Simulation summary

Co15O28 in P-1 was studied in r2SCAN+U, where its convex hull distance ΔE_hull equals 181 meV per atom and its ρ_calc equals 4.93 g/cc.

Na2LiCuTe2 in Ibam was studied in DFT-r2SCAN, where its convex hull distance ΔE_hull equals 20 meV per atom, its crystal binding energy relative to isolated atoms equals 2.90 eV/atom, its ρ_calc equals 4.37 g/cc and its SOC-corrected formation energy equals -0.869 eV/atom.

Within r2SCAN+U, K3TlCo2F9 in P-3m1 is found to have a convex hull distance ΔE_hull of 81 meV per atom, a ρ_calc of 4.36 g/cc and a SOC-corrected formation energy of -2.525 eV/atom.

Within DFT-r2SCAN, AgSbF6 in P-31c is found to have a convex hull distance ΔE_hull of 0.0 meV per atom, a crystal binding energy relative to isolated atoms of 3.56 eV/atom, a ρ_calc of 4.48 g/cc and a SOC-corrected formation energy of -2.214 eV/atom. In the lab, AgSbF6 (KSbF6 type, cubic, Ia-3) shows a density of 4.75 g/cm³ (pycnometry).

Within DFT-r2SCAN, KNaC2 in Pnma is found to have a convex hull distance ΔE_hull of 133 meV per atom, a crystal binding energy relative to isolated atoms of 4.19 eV/atom and a ρ_calc of 1.87 g/cc.

Within DFT-r2SCAN, wurtz-stannite Cu2MgSiSe4 is found to have a convex hull distance ΔE_hull of 14 meV per atom, a crystal binding energy relative to isolated atoms of 3.68 eV/atom and a ρ_calc of 4.68 g/cc. Measurements on Cu2MgSiSe4 (Pmn21) find a density of 4.676 g/cm³ (orthorhombic, single crystal, calculated from X-ray cell).

Cs3Li2UCl9 in P-3m1 was studied in r2SCAN+U, where its convex hull distance ΔE_hull equals 15 meV per atom and its ρ_calc equals 3.57 g/cc.

Within r2SCAN+rVV10, SrCa3Br8 in R-3m is found to have a convex hull distance ΔE_hull of 20 meV per atom, a crystal binding energy relative to isolated atoms of 4.01 eV/atom and a ρ_calc of 3.52 g/cc.

Ag2CuPSe4 in I-4 was studied in DFT-r2SCAN, where its convex hull distance ΔE_hull equals 13 meV per atom, its crystal binding energy relative to isolated atoms equals 3.06 eV/atom and its ρ_calc equals 5.57 g/cc.

Na2PaCl6 in P4_2/mnm was studied in r2SCAN+rVV10, where its convex hull distance ΔE_hull equals 0.0 meV per atom, its crystal binding energy relative to isolated atoms equals 4.12 eV/atom, its ρ_calc equals 3.22 g/cc and its SOC-corrected formation energy equals -2.230 eV/atom.

Na2Pt3O8 in C2/m was studied in DFT-r2SCAN, where its convex hull distance ΔE_hull equals 14 meV per atom, its crystal binding energy relative to isolated atoms equals 4.12 eV/atom, its ρ_calc equals 7.40 g/cc and its SOC-corrected formation energy equals -0.918 eV/atom.

TlCr3O8 in C2/m was studied in r2SCAN+U, where its convex hull distance ΔE_hull equals 0.0 meV per atom, its ρ_calc equals 4.44 g/cc and its SOC-corrected formation energy equals -1.754 eV/atom.